Computed values

SnSi5C6 (Pm) by r²SCAN => cell volume V 134.3 Å³, number of formula units Z 1
Hg3ZnSe4 (I-42m) by r2SCAN+rVV10 => unit-cell volume (16 atoms) 434.6 Å³
C6MoSi4W (P3m1, no. 156) by r²SCAN => conventional cell volume 134.3 Å³, number of formula units Z 1
S6Se2Sn3Ti (C2, no. 5) by r²SCAN => volume of the unit cell (24 atoms) 570.4 Å³, volume per atom 23.77 Å³
RuY (P6_3/mmc, no. 194) by r²SCAN => unit cell volume 91.84 Å³, number of formula units Z 2
Ba2BiInS5 (Cmc2_1, no. 36) by r2SCAN+rVV10 => cell volume 978.2 Å³, number of atoms in the cell 36
Rh2Si (Pnma, no. 62) by optB88-vdW => unit cell volume (12 atoms) 162.2 Å³
F6GeLiRb (P312, no. 149) by PET-MAD-S 1.6 (machine-learned potential) => unit cell volume 138.4 Å³, number of formula units Z 1, volume per atom 15.37 Å³
In2Se4SrZn (Cmc2_1, no. 36) by r2SCAN+rVV10 => volume of the unit cell 866.6 Å³, number of formula units Z 4
NbTaW10 (P-1, no. 2) by PBEsol => unit cell volume (12 atoms) 191.4 Å³
CdYZnZr (I4/mmm, no. 139) by r²SCAN => unit-cell volume 353.1 Å³, number of atoms in the cell 16
GeO8SiZr2 (I-4m2, no. 119) by rigid-ion Morse (force field) => unit cell volume 272.9 Å³, number of atoms in the cell 24
B8MgTa3 (P6/mmm, no. 191) by r²SCAN => volume of the conventional unit cell 110.9 Å³, number of formula units Z 1
Ca(NH2SO3)2·4H2O (C2/c) by r2SCAN+rVV10 => unit-cell volume 973.1 Å³, number of atoms in the cell 108
CsFr3H4Pt2 (Amm2, no. 38) by HSE06 => cell volume 561.4 Å³, number of formula units Z 2
Cl6GeNa2Pb (R3, no. 146) by PBEsol => unit cell volume (hexagonal axes, 30 atoms) 803.8 Å³
Pb2SSeSn2Te2 (Pm, no. 6) by rev-vdW-DF2 => cell volume 258.8 Å³, number of formula units Z 1
Bi8S5Se (C2/m, no. 12) by r2SCAN+D3(BJ) => conventional cell volume 806.4 Å³, number of formula units Z 2, volume per atom 28.80 Å³
MoTi (Cmme, no. 67) by PBE => unit cell volume 131.3 Å³, number of formula units Z 4
O3PdSr2 (Immm, no. 71) by r²SCAN => unit cell volume 180.8 Å³, number of atoms in the cell 12
BaBeSi (P6_3/mmc, no. 194) by r²SCAN => unit cell volume 146.4 Å³, number of atoms in the cell 6, volume per atom 24.40 Å³
SO2Cl2 (Fdd2) by optB88-vdW => cell volume V 828.0 Å³, number of atoms in the cell 40
P2S6Sn (R3, no. 146) by HSE06+D3 => volume of the conventional unit cell (hexagonal axes, Z = 3) 580.2 Å³
AgCsF3 perovskite by HSE06 => volume of the unit cell (Z = 4) 376.8 Å³